DFT results

## SrCaV2O7 in C2, #5
r²SCANh results
conventional cell volume (Z = 2): 338.3 Å³
volume per atom: 15.38 Å³

## Ga3V3As8 in P-6, #174
DFT-LDA results
remark: doubtful
conventional cell volume (14 atoms): 301.9 Å³

## M'-YTaO4
DFT (r2SCAN) results
conventional cell volume (12 atoms): 147.7 Å³
volume per atom: 12.31 Å³

## La4Pd3Pb4 in R3, #146
DFT (r2SCAN) results
conventional cell volume (hexagonal axes): 933.6 Å³
number of formula units Z: 3

## Ni2Pd3Zn in Cmmm, #65
DFT (r2SCAN) results
conventional cell volume: 319.9 Å³
number of atoms in the cell: 24

## BiTe2 in P-1, #2
SCAN+rVV10 results
conventional cell volume (Z = 2): 203.0 Å³

## Cs4Ag2PAs in Amm2, #38
DFT (PBEsol) results
conventional cell volume: 547.8 Å³
number of atoms in the cell: 16
volume per atom: 34.24 Å³

## Cu2BeO2 in I4/mmm
r²SCAN+U results
conventional cell volume: 258.8 Å³
number of formula units Z: 4
volume per atom: 12.94 Å³

## KTlBa2Br6 in R3, #146
hybrid DFT (HSE06) results
conventional cell volume (hexagonal axes): 1308 Å³
number of atoms in the cell: 30
volume per atom: 43.60 Å³

## ScAl3BN5 in R3m, #160
hybrid DFT (HSE06) results
conventional cell volume (hexagonal axes, 30 atoms): 307.8 Å³
volume per atom: 10.26 Å³

## CoRh in P3m1, #156
DFT (PBEsol) results
conventional cell volume: 73.78 Å³
number of formula units Z: 3

## LaPmO2Cl2 in P4mm, #99
DFT (r2SCAN) results
conventional cell volume (Z = 1): 113.5 Å³

## Bi2Sb2Se3Te3 in R3m, #160
PBE+D3(BJ) results
conventional cell volume (hexagonal axes): 893.0 Å³
number of formula units Z: 3
volume per atom: 29.77 Å³

## MgYZnGa in F-43m, #216
BEEF-vdW results
conventional cell volume: 329.7 Å³
number of formula units Z: 4
volume per atom: 20.60 Å³

## Y2ScN2Cl in P63/mmc, #194
DFT (r2SCAN) results
conventional cell volume (Z = 2): 189.0 Å³

## BiAlO3 in R3, #146
DFT (PBEsol) results
conventional cell volume (hexagonal axes): 364.6 Å³
number of formula units Z: 6

## Ni2AuZn in C2/m, #12
PET-OMat-S (machine-learned potential) results
conventional cell volume: 106.0 Å³
number of atoms in the cell: 8
volume per atom: 13.24 Å³

## Ti2V3Mo2 in C2/m, #12
PET-MAD-S 1.6 (machine-learned potential) results
conventional cell volume (14 atoms): 209.6 Å³

## Mg8Ru3RhIr2Au2 in Pm, #6
DFT (r2SCAN) results
conventional cell volume (Z = 1): 243.8 Å³
volume per atom: 15.24 Å³

## Nb2CSb MAX phase
MACE-MPA-0 (machine-learned potential) results
conventional cell volume (Z = 2): 128.8 Å³

## ZrTiSi2 in Pmm2, #25
DFT (PBE) results
conventional cell volume: 65.69 Å³
number of formula units Z: 1
volume per atom: 16.42 Å³

## Ti2MnFePt2Al2 in P-4m2, #115
DFT (r2SCAN) results
conventional cell volume (8 atoms): 109.7 Å³
volume per atom: 13.71 Å³

## Ge2BiSb3Te8 in Pm, #6
MACE-MPA-0 (machine-learned potential) results
conventional cell volume: 432.3 Å³
number of atoms in the cell: 14

## BaCaSbF in P4/nmm
DFT (PBEsol) results
conventional cell volume: 228.2 Å³
number of formula units Z: 2